Task: estimate the DFT (r2SCAN) result for CsTl<sub>2</sub>In<sub>3</sub>F<sub>12</sub> (space group #166).
Answer: ΔE<sub>hull</sub> 19 meV per atom, E<sub>coh</sub> per atom 3.92 eV atom⁻¹, density ρ 5.24 g cm⁻³ and SOC-corrected formation energy -2.643 eV atom⁻¹

Task: estimate the HSE06 + spin-orbit coupling result for Zn<sub>0.375</sub>Cd<sub>0.625</sub>Se/Zn<sub>0.5</sub>Mg<sub>0.5</sub>Se<sub>0.875</sub>Te<sub>0.125</sub> on InP(001).
Answer: conduction band offset ΔE<sub>c</sub> (positive if lower in the first layer) 0.793 eV, valence band offset ΔE<sub>v</sub> (positive if lower in the second layer) 0.138 eV, computed bandgap of the first layer 1.62 eV and computed bandgap of the second layer 2.55 eV